Computed values

Sn8PdY4 (Pmm2) by r2SCAN → L* (CIELAB colour) 79, CIELAB red-green coordinate a* 0.00, b* 2, C* 2
Ag5F (Cm) by r2SCAN → L* (CIELAB colour) 82, CIELAB red-green coordinate a* 3, b* 14, C* 14
Zn4Pt3MgCa2 (P-4m2) by r2SCAN → L* (CIELAB colour) 85, CIELAB red-green coordinate a* -2, b* 8, C* 8
SnCaSr2N (P4/mmm) by r²SCAN+rVV10 → L* (CIELAB colour) 54, CIELAB red-green coordinate a* 9, b* -7, C* 12
ScGe (I4_1/amd) by r2SCAN → L* (CIELAB colour) 74, CIELAB red-green coordinate a* 0.00, b* 0.00, C* 0.00
TiV2W (F-43m) by r2SCAN → L* (CIELAB colour) 78, CIELAB red-green coordinate a* 1, b* 1, C* 1
Sc2IrGa5 (I4/mmm) by r2SCAN → L* (CIELAB colour) 81, CIELAB red-green coordinate a* -1, b* -1, C* 1
HfTiPd4 (C2/m) by r2SCAN → L* (CIELAB colour) 73, CIELAB red-green coordinate a* 1, b* -3, C* 3
Rh3MgB (Imm2) by r2SCAN → L* (CIELAB colour) 84, CIELAB red-green coordinate a* -1, b* 2, C* 2
MgSi (Cmcm) by r2SCAN → L* (CIELAB colour) 75, CIELAB red-green coordinate a* 0.00, b* -12, C* 12
ZrHfSr2As4 (P2/m) by r2SCAN → L* (CIELAB colour) 70, CIELAB red-green coordinate a* 1, b* 18, C* 18
Sc4Rh2Pd (R-3m) by r2SCAN → L* (CIELAB colour) 77, CIELAB red-green coordinate a* -4, b* 14, C* 15